In1 Ru2 Y3 (space group P4/mmm); HSE06; conventional cell volume: 130.9 Å³; number of formula units Z: 1; volume per atom: 21.82 Å³